{"compound": "strontium pyrovanadate", "space_group": "P-1, no. 2", "method": "r2SCAN meta-GGA", "heat of formation [eV atom⁻¹]": -3.0}
{"compound": "NiPtCu8", "space_group": "P2/m, no. 10", "method": "HSE06 hybrid DFT", "heat of formation [eV atom⁻¹]": 0.0}
{"compound": "Ra2NiPuO6", "space_group": "Fm-3m", "method": "r²SCAN+U", "heat of formation [eV atom⁻¹]": -2.7}
{"compound": "PdRhF6", "space_group": "P21/c", "method": "r2SCAN meta-GGA", "heat of formation [eV atom⁻¹]": -1.6}